DFT results

DFT (r2SCAN) predicts that tetragonal Hf₂FeNi (P4/mmm) has an electron occupation of the 5d subshell per hafnium atom of 3.1, an occupied Hf 5d band centre relative to E_F of -2.59 eV, an electron occupation of the 3d subshell per iron atom of 6.9, an occupied Fe 3d band centre relative to E_F of -1.80 eV, an electron occupation of the 3d subshell per nickel atom of 8.8 and an occupied Ni 3d band centre relative to E_F of -2.43 eV. r2SCAN+rVV10 predicts that Rb3MgPa3S8 (R-3m) has an electron occupation of the 4p subshell per rubidium atom of 6.0, an occupied Rb 4p band centre relative to E_F of -12.51 eV, an electron occupation of the 6d subshell per protactinium atom of 2.4, an electron occupation of the 5f subshell per protactinium atom of 1.8, an occupied Pa 5f band centre relative to E_F of -1.32 eV and an electron occupation of the 3p subshell per sulfur atom of 4.7. r2SCAN+rVV10 predicts that tetragonal La₂CoInBi (P4/mmm) has an electron occupation of the 5s subshell per indium atom of 1.3, an occupied In 5s band centre relative to E_F of -5.87 eV, an electron occupation of the 5p subshell per indium atom of 1.9, an occupied In 5p band centre relative to E_F of -2.49 eV, an electron occupation of the 6s subshell per bismuth atom of 1.7 and an occupied Bi 6s band centre relative to E_F of -10.77 eV. DFT (r2SCAN) predicts that tetragonal TiAl₂Ge (I4/mmm) has an electron occupation of the 3d subshell per titanium atom of 3.2, an occupied Ti 3d band centre relative to E_F of -2.10 eV, an electron occupation of the 3p subshell per aluminum atom of 2.2, an occupied Al 3p band centre relative to E_F of -4.38 eV, an electron occupation of the 4s subshell per germanium atom of 1.4 and an occupied Ge 4s band centre relative to E_F of -8.95 eV. r2SCAN+rVV10 predicts that C17H12O3S (P21) has an electron occupation of the 3p subshell per sulfur atom of 3.9 and a band center ε_3p − E_VBM of occupied S states of -3.06 eV. DFT (r2SCAN) gives hexagonal Y₃IrPt₂Sn₃ (P6̄2m) an electron occupation of the 5s subshell per tin atom of 1.3, an occupied Sn 5s band centre relative to E_F of -7.84 eV, an electron occupation of the 5p subshell per tin atom of 2.9 and an occupied Sn 5p band centre relative to E_F of -3.01 eV. DFT (r2SCAN) predicts that orthorhombic WFe₂P₁₂ (Pbcn) has an electron occupation of the 5d subshell per tungsten atom of 5.3, an occupied W 5d band centre relative to E_F of -3.03 eV, an electron occupation of the 3d subshell per iron atom of 7.1, an occupied Fe 3d band centre relative to E_F of -1.90 eV, an electron occupation of the 3p subshell per phosphorus atom of 3.4 and an occupied P 3p band centre relative to E_F of -4.88 eV. r2SCAN+rVV10 gives orthorhombic Ba₂ScSnSe₅ (Cmc2₁) an electron occupation of the 5p subshell per barium atom of 6.0, an occupied Ba 5p band centre relative to E_F of -13.54 eV, an electron occupation of the 3d subshell per scandium atom of 1.6, an electron occupation of the 5s subshell per tin atom of 1.6, an occupied Sn 5s band centre relative to E_F of -7.09 eV and an electron occupation of the 5p subshell per tin atom of 2.0. DFT (r2SCAN) gives tetragonal Mg₂Pt₂In (P4/mbm) an electron occupation of the 5d subshell per platinum atom of 9.3, an occupied Pt 5d band centre relative to E_F of -3.35 eV, an electron occupation of the 5s subshell per indium atom of 1.4, an occupied In 5s band centre relative to E_F of -5.70 eV, an electron occupation of the 5p subshell per indium atom of 2.4 and an occupied In 5p band centre relative to E_F of -3.78 eV. DFT (r2SCAN) gives cubic HfPtZn₂ (F4̄3m) an electron occupation of the 5d subshell per hafnium atom of 3.7, an occupied Hf 5d band centre relative to E_F of -2.63 eV, an electron occupation of the 5d subshell per platinum atom of 9.0, an occupied Pt 5d band centre relative to E_F of -3.81 eV, an electron occupation of the 3d subshell per zinc atom of 10 and an occupied Zn 3d band centre relative to E_F of -7.52 eV. DFT (r2SCAN) predicts that orthorhombic MoCoP₂ (Pnma) has an electron occupation of the 4d subshell per molybdenum atom of 5.5, an occupied Mo 4d band centre relative to E_F of -3.69 eV, an electron occupation of the 3d subshell per cobalt atom of 8.0, an occupied Co 3d band centre relative to E_F of -2.53 eV, an electron occupation of the 3p subshell per phosphorus atom of 3.4 and an occupied P 3p band centre relative to E_F of -5.24 eV. r2SCAN+rVV10 gives triclinic C₃₀H₄₀CoN₆ (P1̄) an electron occupation of the 2p subshell per carbon atom of 2.8 and a band center ε_2p − E_VBM of occupied C states of -5.97 eV. DFT (r2SCAN) predicts that RuP3O9 (P21/c) has an electron occupation of the 4d subshell per ruthenium atom of 6.2, a band center ε_4d − E_VBM of occupied Ru states of -2.35 eV, an electron occupation of the 3p subshell per phosphorus atom of 1.0, a band center ε_3p − E_VBM of occupied P states of -7.89 eV, an electron occupation of the 2p subshell per oxygen atom of 4.8 and a band center ε_2p − E_VBM of occupied O states of -5.57 eV. DFT (r2SCAN) gives monoclinic Ba₄Sr₂Ca₅ (C2/m) an electron occupation of the 5p subshell per barium atom of 6.0 and an occupied Ba 5p band centre relative to E_F of -14.67 eV. r2SCAN+rVV10 gives triclinic Li₂(NH₃)₈Te₂ (P1̄) an electron occupation of the 5p subshell per tellurium atom of 4.7 and a band center ε_5p − E_VBM of occupied Te states of -1.18 eV. r2SCAN+U gives orthorhombic BaYVO₄ (Pnma) an electron occupation of the 5p subshell per barium atom of 5.9, a band center ε_5p − E_VBM of occupied Ba states of -12.66 eV, an electron occupation of the 4d subshell per yttrium atom of 1.2, a band center ε_4d − E_VBM of occupied Y states of -4.32 eV, an electron occupation of the 3d subshell per vanadium atom of 3.2 and a band center ε_3d − E_VBM of occupied V states of -2.50 eV.